At the DFT (r2SCAN) level, Ba₄KSb₃O (I4/mcm) shows a formation energy from the elements of -1.57 eV atom⁻¹.
According to DFT (r2SCAN), MnGaSi (P4mm) has a formation energy from the elements of -0.15 eV atom⁻¹.
At the DFT-PBEsol level, Rh₃ScZr₂ (Immm) shows a formation energy from the elements of -0.83 eV atom⁻¹.
At the r2SCANh level, zinc-blende ZnS shows a formation energy from the elements of -1.03 eV atom⁻¹. Experiment gives ZnS (F-43m) a formation enthalpy of -206 kJ/mol (zincblende, 298.15 K).
At the r2SCAN+U level, UHgK₂Cl₆ (R3) shows a formation energy from the elements of -1.94 eV atom⁻¹.
At the r2SCAN+rVV10 level, CaTl₂O₂ (R-3m) shows a formation energy from the elements of -1.74 eV atom⁻¹.
According to hybrid DFT (HSE06), AlCdAsS (R3m) has a formation energy from the elements of -0.73 eV atom⁻¹.
At the DFT (r2SCAN) level, PtRbF₆ (P-1) shows a formation energy from the elements of -1.94 eV atom⁻¹.
At the DFT (r2SCAN) level, CrMn2Ni (Fm-3m) (remark: doubtful: the run may have ended in a false, metastable or unconverged electronic or spin state) shows a formation energy from the elements of 0.22 eV atom⁻¹.
According to PET-MAD-S 1.6 (machine-learned potential), Sn₂GeSeS₂ (Cm) (remark: doubtful: it relaxed to a cell whose proportions differ from the given one's by over 8%) has a formation energy from the elements of -0.34 eV atom⁻¹.
According to DFT (r2SCAN), Al₃Cu₅Ir₄ (P3m1) has a formation energy from the elements of -0.26 eV atom⁻¹.
According to DFT (r2SCAN), PdCdTeO₆ (P-31c) has a formation energy from the elements of -1.00 eV atom⁻¹.
At the DFT (r2SCAN) level, OsTc₂N (P-6m2) shows a formation energy from the elements of -0.17 eV atom⁻¹.
At the DFT (r2SCAN) level, SrCoZn11 (C2/m) shows a formation energy from the elements of -0.12 eV atom⁻¹.
At the DFT (r2SCAN) level, PbHgAg₂S₂Te₂ (C2) shows a formation energy from the elements of -0.15 eV atom⁻¹.
At the DFT (r2SCAN) level, Zn₄RhNi₁₅ (P4/mmm) shows a formation energy from the elements of -0.09 eV atom⁻¹.
At the r2SCAN+rVV10 level, Rb2Ag2ThTe4 (C2/m) shows a formation energy from the elements of -1.06 eV atom⁻¹.
According to PET-OMAD-S (machine-learned potential), ordered Ba₀.₅Ca₀.₅CuAs (P-3m1) has a formation energy from the elements of -0.79 eV atom⁻¹.
At the DFT (r2SCAN) level, YMg4Ga2 (P42/mnm) shows a formation energy from the elements of -0.28 eV atom⁻¹.
According to DFT (r2SCAN), AuAgBa (P-6m2) has a formation energy from the elements of -0.58 eV atom⁻¹.
According to optB88-vdW, In₅RhCe (P4/mmm) has a formation energy from the elements of -0.43 eV atom⁻¹.
At the DFT (LDA) level, VSnS₃Se (P3m1) shows a formation energy from the elements of -0.50 eV atom⁻¹.
According to DFT (r2SCAN), Sr2In3Sn2 (C2/m) has a formation energy from the elements of -0.45 eV atom⁻¹.
According to r2SCAN+rVV10, LaCoGe3 (I4mm) has a formation energy from the elements of -0.60 eV atom⁻¹.
According to BLYP, Bi₄O₉B₂ (P2₁/c) has a formation energy from the elements of -1.68 eV atom⁻¹.
At the RPA@r2SCAN level, NaRhS2 (P-3m1) shows a formation energy from the elements of -0.97 eV atom⁻¹.
At the MACE-MPA-0 (machine-learned potential) level, Ga₄V (Im-3m) shows a formation energy from the elements of -0.12 eV atom⁻¹.
At the r2SCAN+rVV10 level, RbHgInI4 (C2/m) shows a formation energy from the elements of -0.81 eV atom⁻¹.
According to DFT (r2SCAN), AlIn₅ (Cm) has a formation energy from the elements of 0.07 eV atom⁻¹.
According to DFT-PBEsol, Ti8O15 (C2/m) has a formation energy from the elements of -3.10 eV atom⁻¹. Measurements on Ti8O15 (P-1) find a formation enthalpy of -7105 kJ/mol (298 K).
According to DFT (r2SCAN), Zr2SnO5 (Pmmn) has a formation energy from the elements of -2.95 eV atom⁻¹.
According to DFT (LDA), YSr₃O (Pm-3m) has a formation energy from the elements of -1.03 eV atom⁻¹.